Calculated properties

Q: What does DFT (r2SCAN) give for HfSn3 (#65)?
A: The unit cell volume is 825.9 Å³, the number of atoms in the cell is 32 and the volume per atom is 25.81 Å³.

Q: What does DFT (r2SCAN) give for hexagonal Li2O2?
A: The cell volume V is 63.68 Å³ and the number of formula units Z is 2.

Task: estimate the r²SCAN+rVV10 result for CaSnTe2 (#123).
Answer: unit cell volume 128.2 Å³ and number of atoms in the cell 4

Q: What does DFT-PBE give for K4PCl (P-6m2)?
A: The volume of the unit cell (Z = 1) is 198.4 Å³.

Q: What does DFT (r2SCAN) give for BeCd3Mg2Se6 (#156)?
A: The volume of the unit cell is 312.8 Å³ and the number of formula units Z is 1.

Task: estimate the DFT-PBE result for Fe2PbTi2 (#127).
Answer: unit cell volume 159.8 Å³, number of formula units Z 2 and volume per atom 15.98 Å³

Task: estimate the DFT (r2SCAN) result for WCoB (Pnma).
Answer: unit-cell volume (12 atoms) 121.0 Å³

Task: estimate the DFT (r2SCAN) result for HfSiY2 (#139).
Answer: conventional cell volume (Z = 4) 408.2 Å³

Task: estimate the SOGGA result for NiSi (P21/c).
Answer: unit cell volume (Z = 4) 90.43 Å³

Task: estimate the DFT (r2SCAN) result for AgHg2BS4 (Pmn21).
Answer: volume of the unit cell 333.1 Å³ and number of formula units Z 2

Task: estimate the DFT-PBE result for Er3Hf6Mo4Ni (#194).
Answer: unit-cell volume 584.1 Å³ and number of atoms in the cell 28

Q: What does DFT-PBEsol give for Al10Co4TaTi (#12)?
A: The unit-cell volume (Z = 2) is 441.5 Å³.

Q: What does r²SCAN+rVV10 give for Ga(HF2)F2 (P21/c)?
A: The unit cell volume (Z = 2) is 131.9 Å³.

Q: What does vdW-DF-cx give for CuF4Ga (#166)?
A: The unit cell volume (hexagonal axes) is 200.8 Å³ and the number of formula units Z is 3.

Q: What does MACE-MPA-0 (machine-learned potential) give for MoO6S (#90)?
A: The unit-cell volume (Z = 2) is 237.1 Å³.

Q: What does DFT (r2SCAN) give for Hg3SeTe2 (I-4m2)?
A: The volume of the unit cell is 402.4 Å³ and the number of formula units Z is 2.

Task: estimate the DFT (r2SCAN) result for O6Pb3W (#7).
Answer: unit cell volume 325.8 Å³, number of atoms in the cell 20 and volume per atom 16.29 Å³

Q: What does DFT-PBE give for CuOs9 (#164)?
A: The cell volume (20 atoms) is 282.8 Å³ and the volume per atom is 14.14 Å³.

Q: What does DFT (r2SCAN) give for Ag3LaPd2 (#191)?
A: The volume of the conventional unit cell (Z = 1) is 119.2 Å³ and the volume per atom is 19.86 Å³.

Task: estimate the DFT-PBE result for CrWB2 (Amm2).
Answer: conventional cell volume 75.61 Å³ and number of formula units Z 2

Task: estimate the DFT (r2SCAN) result for CoTe (#194).
Answer: unit cell volume 68.95 Å³ and number of formula units Z 2

Task: estimate the DFT (r2SCAN) result for CaRh2In (Fm-3m).
Answer: unit cell volume 282.1 Å³, number of formula units Z 4 and volume per atom 17.63 Å³

Task: estimate the DFT-PBEsol result for AgBaF3 (#221).
Answer: volume of the unit cell (5 atoms) 89.90 Å³

Q: What does DFT-PBE give for CuNaO (#216)?
A: The unit cell volume (Z = 4) is 153.0 Å³.

Task: estimate the DFT (r2SCAN) result for InO5RuSr (#2).
Answer: unit cell volume (Z = 2) 235.7 Å³

Task: estimate the r²SCAN+rVV10 result for 4Hb-Se2Ta.
Answer: cell volume 264.4 Å³ and number of formula units Z 4

Task: estimate the PET-OMat-S (machine-learned potential) result for FeInIr2 (#225).
Answer: cell volume V 248.5 Å³, number of atoms in the cell 16 and volume per atom 15.53 Å³

Q: What does PBEsol+D3 give for Rb2CaF2I2 (I4/mmm)?
A: The unit cell volume is 386.7 Å³, the number of formula units Z is 2 and the volume per atom is 27.62 Å³.

Task: estimate the DFT-PBE result for C3Ta2Ti (#71).
Answer: unit cell volume 130.9 Å³ and number of atoms in the cell 12

Task: estimate the DFT-PBEsol result for GeLiSb (#186).
Answer: cell volume 138.1 Å³, number of formula units Z 2 and volume per atom 23.01 Å³

Q: What does r²SCAN+D3(BJ) give for Sc4ZrZn5 (P4/mmm)?
A: The unit cell volume (Z = 1) is 180.5 Å³.

Q: What does r²SCAN+rVV10 give for C12H14Br2N2PdS (#2)?
A: The unit cell volume is 693.1 Å³ and the number of formula units Z is 2.